Simulation summary

Q: What does r²SCAN, for the best-conducting or the mean polarisation give for Au4Zn3Al5 [P-43m]?
A: The energy of the lowest plasmon for the best-conducting or the mean polarisation is 2.81 eV.

Q: What does r²SCAN+rVV10, for the best-conducting or the mean polarisation give for Li2ZnAl [F-43m]?
A: The energy of the lowest plasmon for the best-conducting or the mean polarisation is 2.08 eV.

Task: estimate the r²SCAN, for the best-conducting or the mean polarisation result for SrCdC4 [Fmmm] (remark: above a zero of ε1 at 3.66 eV that is too damped to count).
Answer: energy of the lowest plasmon for the best-conducting or the mean polarisation 7.07 eV

Task: estimate the r²SCAN, for the best-conducting or the mean polarisation result for Y2Mo3Pb4 [Immm] (remark: above a zero of ε1 at 0.61 eV that is too damped to count).
Answer: energy of the lowest plasmon for the best-conducting or the mean polarisation 13.20 eV

Q: What does r²SCAN+rVV10, for the best-conducting or the mean polarisation give for Ca2TaNbN4 [R-3m]?
A: The energy of the lowest plasmon for the best-conducting or the mean polarisation is 1.86 eV.

Task: estimate the r²SCAN, for the best-conducting or the mean polarisation result for CaCd2 [Fd-3m].
Answer: energy of the lowest plasmon for the best-conducting or the mean polarisation 8.75 eV

Task: estimate the r²SCAN, for the best-conducting or the mean polarisation result for NiAlSi [Pnma].
Answer: energy of the lowest plasmon for the best-conducting or the mean polarisation 19.38 eV

Task: estimate the r²SCAN, for the best-conducting or the mean polarisation result for Hg2Cd [P6/mmm] (wavelength: 708, thickness: 10).
Answer: energy of the lowest plasmon for the best-conducting or the mean polarisation 6.83 eV

Q: What does r²SCAN+rVV10, for the best-conducting or the mean polarisation give for AuAlSi [F-43m]?
A: The energy of the lowest plasmon for the best-conducting or the mean polarisation is 17.20 eV.

Q: What does r²SCAN, for the best-conducting or the mean polarisation give for LiPdGa [Pnma]?
A: The energy of the lowest plasmon for the best-conducting or the mean polarisation is 11.57 eV.

Task: estimate the r²SCAN, for the best-conducting or the mean polarisation result for SrCu2Si2 [I4/mmm].
Answer: energy of the lowest plasmon for the best-conducting or the mean polarisation 14.39 eV

Q: What does r²SCAN+rVV10, for the best-conducting or the mean polarisation give for trigonal barium disilicide [P-3m1] (remark: above a zero of ε1 at 0.98 eV that is too damped to count)?
A: The energy of the lowest plasmon for the best-conducting or the mean polarisation is 11.77 eV.

Task: estimate the r²SCAN, for the best-conducting or the mean polarisation result for CaW2O6 [Pmn21].
Answer: energy of the lowest plasmon for the best-conducting or the mean polarisation 2.48 eV

Task: estimate the r²SCAN, for the best-conducting or the mean polarisation result for KCu2Se2 [I4/mmm].
Answer: energy of the lowest plasmon for the best-conducting or the mean polarisation 1.47 eV

Q: What does r²SCAN, for the best-conducting or the mean polarisation give for LiMgNiGe [F-43m]?
A: The energy of the lowest plasmon for the best-conducting or the mean polarisation is 15.47 eV.

Task: estimate the r²SCAN, for the best-conducting or the mean polarisation result for Li15Cu8As6 [R-3m] (wavelength: 633, thickness: 10) (remark: above a zero of ε1 at 0.76 eV that is too damped to count).
Answer: energy of the lowest plasmon for the best-conducting or the mean polarisation 14.38 eV

Q: What does PBE, for the best-conducting or the mean polarisation give for zirconium silicon telluride [P4/nmm] (wavelength: 633, thickness: 10)?
A: The energy of the lowest plasmon for the best-conducting or the mean polarisation is 16.98 eV.

Task: estimate the r²SCAN+rVV10, for the best-conducting or the mean polarisation result for RbRh2P2 [I4/mmm] (wavelength: 633, thickness: 10).
Answer: energy of the lowest plasmon for the best-conducting or the mean polarisation 13.95 eV

Task: estimate the r²SCAN, for the best-conducting or the mean polarisation result for YNi2P2 [I4/mmm] (remark: above a zero of ε1 at 0.63 eV that is too damped to count).
Answer: energy of the lowest plasmon for the best-conducting or the mean polarisation 18.47 eV

Task: estimate the PBEsol, for the best-conducting or the mean polarisation result for rutile ruthenium(IV) oxide (wavelength: 633, thickness: 200).
Answer: energy of the lowest plasmon for the best-conducting or the mean polarisation 2.19 eV

Task: estimate the PBEsol, for the best-conducting or the mean polarisation result for ZrPtP [Pnma] (wavelength: 633, thickness: 10).
Answer: energy of the lowest plasmon for the best-conducting or the mean polarisation 21.06 eV

Q: What does r²SCAN+rVV10, for the best-conducting or the mean polarisation give for BaYTe2 [R-3m]?
A: The energy of the lowest plasmon for the best-conducting or the mean polarisation is 1.56 eV.

Q: What does r²SCAN+rVV10, for the best-conducting or the mean polarisation give for Na4RhH4 [I4/m]?
A: The energy of the lowest plasmon for the best-conducting or the mean polarisation is 3.14 eV.

Q: What does r²SCAN+rVV10, for the best-conducting or the mean polarisation give for Li2InSn [P4/mmm]?
A: The energy of the lowest plasmon for the best-conducting or the mean polarisation is 12.24 eV.

Task: estimate the r²SCAN, for the best-conducting or the mean polarisation result for CaMgCd2 [Fm-3m].
Answer: energy of the lowest plasmon for the best-conducting or the mean polarisation 8.94 eV

Task: estimate the r²SCAN+rVV10, for the best-conducting or the mean polarisation result for Na3Cu4Se4 [C2/m].
Answer: energy of the lowest plasmon for the best-conducting or the mean polarisation 1.61 eV

Task: estimate the r²SCAN, for the best-conducting or the mean polarisation result for K3Na2Hg3 [P63/mcm].
Answer: energy of the lowest plasmon for the best-conducting or the mean polarisation 3.75 eV

Q: What does r²SCAN, for the best-conducting or the mean polarisation give for Na7Pd4As [P4/mmm]?
A: The energy of the lowest plasmon for the best-conducting or the mean polarisation is 6.85 eV.

Task: estimate the r²SCAN, for the best-conducting or the mean polarisation result for PtB [P63/mmc].
Answer: energy of the lowest plasmon for the best-conducting or the mean polarisation 22.87 eV

Task: estimate the r²SCAN, for the best-conducting or the mean polarisation result for CaPtGa [Pnma].
Answer: energy of the lowest plasmon for the best-conducting or the mean polarisation 12.05 eV

Q: What does r²SCAN+rVV10, for the best-conducting or the mean polarisation give for Li5Pt4Bi4 [P-43m] (remark: above a zero of ε1 at 2.63 eV that is too damped to count)?
A: The energy of the lowest plasmon for the best-conducting or the mean polarisation is 14.13 eV.

Q: What does r²SCAN, for the best-conducting or the mean polarisation give for SrCa3Pt [I4mm] (remark: above a zero of ε1 at 0.29 eV that is too damped to count)?
A: The energy of the lowest plasmon for the best-conducting or the mean polarisation is 7.22 eV.